With PBE, we obtain for PtGe3SSe3 in R3m a unit cell volume (hexagonal axes, 24 atoms) of 495.1 Å³.

With r2SCAN+rVV10, we obtain for ZnBe3Se4 in I-42m a unit cell volume (Z = 2) of 293.9 Å³.

With HSE06, we obtain for K4Na2SbBi in P-6m2 a unit cell volume (Z = 1) of 310.3 Å³ and a volume per atom of 38.79 Å³.

With r2SCAN+U, we obtain for Tl3CdFe2F9 in C2 a unit cell volume of 462.3 Å³ and a number of atoms in the cell of 30.

With MACE-MPA-0 (machine-learned potential), we obtain for Ir4Mg2CdSi in Fmm2 (remark: doubtful: it relaxed to a cell whose proportions differ from the given one's by over 8%) a unit cell volume (Z = 4) of 476.4 Å³.

Calculations on LaVSe4 in I41/a with optPBE-vdW yield a unit cell volume (24 atoms) of 669.3 Å³.

With optPBE-vdW, we obtain for niobium(II) oxide in P4/nmm a unit cell volume of 47.52 Å³ and a number of atoms in the cell of 4.

Calculations on BaEuZr2O6 in P4/mmm with PBE+U yield a unit cell volume (10 atoms) of 148.2 Å³.

With r2SCAN, we obtain for Zr3WN6 in Cmc21 a unit cell volume (40 atoms) of 500.0 Å³.

With HSE06, we obtain for VB4 in Immm a unit cell volume (Z = 2) of 77.12 Å³ and a volume per atom of 7.712 Å³.

Calculations on CoMn3 in P4/nmm with PBEsol (remark: doubtful) yield a unit cell volume of 82.22 Å³ and a number of formula units Z of 2.

Calculations on Ni2Bi in Pmma with r2SCAN+rVV10 yield a unit cell volume (42 atoms) of 807.7 Å³ and a volume per atom of 19.23 Å³.

With r2SCAN, we obtain for NbFeGe2 in Pbam a unit cell volume of 705.1 Å³ and a number of formula units Z of 12.

Calculations on CoRh7 in Fm-3m with PBEsol (remark: not the ground state) yield a unit cell volume (Z = 4) of 423.4 Å³.

With LDA, we obtain for In2B2P3As in P-4m2 a unit cell volume (Z = 1) of 140.9 Å³ and a volume per atom of 17.62 Å³.

With PBEsol, we obtain for lead zirconate titanate 50/50 in P4mm a unit cell volume of 134.2 Å³ and a number of atoms in the cell of 10.

Calculations on strontium iron arsenide in I4/mmm with BLYP yield a unit cell volume (10 atoms) of 203.5 Å³ and a volume per atom of 20.35 Å³.

Calculations on Ta7NbPt4 in I4mm with r2SCAN+SOC yield a unit cell volume of 411.2 Å³, a number of formula units Z of 2 and a volume per atom of 17.13 Å³.

Calculations on GeSiB2As4O13 in P1 with HSE06 yield a unit cell volume (Z = 1) of 409.5 Å³.

With PBEsol, we obtain for Ti3C2Sn MAX phase a unit cell volume of 155.6 Å³ and a number of formula units Z of 2.

With r2SCAN, we obtain for Pd4CuGa in C2/m a unit cell volume (Z = 2) of 170.1 Å³ and a volume per atom of 14.18 Å³.

Calculations on alpha-zirconium in P63/mmc with r2SCAN yield a unit cell volume of 46.84 Å³ and a number of atoms in the cell of 2.

With r2SCAN+D3(BJ), we obtain for Fr2AgAuS2 in C2/m a unit cell volume of 410.9 Å³ and a number of formula units Z of 2.

Calculations on IrRu4Ni3 in P2/m with HSE12 yield a unit cell volume of 99.20 Å³ and a number of atoms in the cell of 8.

Calculations on Mo3WO12 in Cm with PBE0 yield a unit cell volume (32 atoms) of 447.8 Å³ and a volume per atom of 13.99 Å³.

With HSE12s, we obtain for BaMn2Sb2 in I4/mmm (remark: not the ground state; doubtful: it relaxed to a cell whose proportions differ from the given one's by over 8%) a unit cell volume of 301.9 Å³ and a number of atoms in the cell of 10.

Calculations on CuAsS in P-3m1 with HISS+SOC yield a unit cell volume of 115.8 Å³ and a number of formula units Z of 2.

With r2SCAN, we obtain for YPdZn in Cmcm a unit cell volume (Z = 4) of 232.9 Å³.

With PET-OMat-S (machine-learned potential), we obtain for Sr2PI in P-3m1 a unit cell volume (Z = 1) of 142.7 Å³ and a volume per atom of 35.67 Å³.

With PET-MAD-S 1.6 (machine-learned potential), we obtain for PtIn2Zn in P4/mmm a unit cell volume of 73.96 Å³ and a number of atoms in the cell of 4.

With PBEsol, we obtain for AlInGa2P3As in Ima2 a unit cell volume of 705.5 Å³, a number of formula units Z of 4 and a volume per atom of 22.05 Å³.

Calculations on Cd4MgSe4Te in Imm2 with r2SCAN+rVV10 yield a unit cell volume (20 atoms) of 583.8 Å³ and a volume per atom of 29.19 Å³.